Simulation summary

Task: estimate the r2SCAN result for tetragonal MgTa2Ru3 (space group P4/mmm, no. 123).
Answer: states at the Fermi level 0.17 per eV per atom

Task: estimate the r²SCAN+rVV10 result for orthorhombic SrAu2GeS4 (space group I222, no. 23).
Answer: bulk modulus 36 GPa